Simulation summary

r2SCAN predicts that DyNi4P2 in P42/mnm has a unit cell volume (14 atoms) of 177.5 Å³.
r²SCAN+U predicts that Na<sub>3</sub>Mg<sub>2</sub>MoO<sub>6</sub> in C2/m, no. 12 has a unit cell volume (24 atoms) of 259.4 Å³ and a volume per atom of 10.81 Å³.
r2SCAN gives TiW<sub>3</sub> in R-3m, no. 166 a unit cell volume (hexagonal axes, Z = 6) of 381.4 Å³.
PBE+D3(BJ) gives WTa<sub>3</sub>S<sub>3</sub>Se<sub>5</sub> in Pm, no. 6 a unit cell volume (Z = 1) of 241.7 Å³ and a volume per atom of 20.14 Å³.
MACE-MPA-0+D3(BJ) (machine-learned potential) predicts that InS in R3m has a unit cell volume (hexagonal axes) of 323.6 Å³, a number of atoms in the cell of 12 and a volume per atom of 26.97 Å³.
PET-OMat-S (machine-learned potential) predicts that Pd<sub>5</sub>Pb in R32, no. 155 has a unit cell volume (hexagonal axes) of 299.6 Å³, a number of formula units Z of 3 and a volume per atom of 16.65 Å³.
HSE06+D3(BJ) predicts that SnTeHBr in R3m has a unit cell volume (hexagonal axes) of 260.7 Å³ and a number of atoms in the cell of 12.
Tersoff (force field) gives ordered Si<sub>0.5</sub>Ge<sub>0.5</sub> in P2<sub>1</sub>, no. 4 a unit cell volume of 237.8 Å³ and a number of atoms in the cell of 12.
WC predicts that ZrS<sub>2</sub> in Fm-3m, no. 225 has a unit cell volume (Z = 4) of 237.2 Å³ and a volume per atom of 19.77 Å³.
r2SCAN predicts that Ta<sub>3</sub>CoB<sub>5</sub> in Amm2, no. 38 has a unit cell volume of 177.8 Å³ and a number of formula units Z of 2.
r²SCAN+rVV10 gives Tl(OH)F<sub>2</sub> in C2, no. 5 a unit cell volume of 245.4 Å³, a number of atoms in the cell of 20 and a volume per atom of 12.27 Å³.
r²SCAN+rVV10 gives Pb<sub>2</sub>O<sub>3</sub> in P2<sub>1</sub>/c, no. 14 a unit cell volume (Z = 4) of 306.7 Å³.